Calculated properties

## Li5MgHf18N24 [P-3m1, No. 164]
r2SCAN meta-GGA results
minimum plasma frequency over polarization directions: 5.24 eV
principal plasma energy ratio ħω_p,mid/ħω_p,max: 1
flat-surface solar absorptance: 42 %
luminous transmittance in daylight (10 nm film): 92 %
plasmonic quality factor −ε1/ε2 at 633 nm: 0.30
R(633 nm): 27 %